Compound & Symmetry & Case & Theory & Cleavage energy [J/m2] \\
\hline
TaPtS$_2$Se$_2$ & Cm, no. 8 & 2D form, 3 layers & BEEF-vdW & 0.24 \\
Ag2BrCl3 & Pm & sheet, 3 layers & rVV10 & 0.36 \\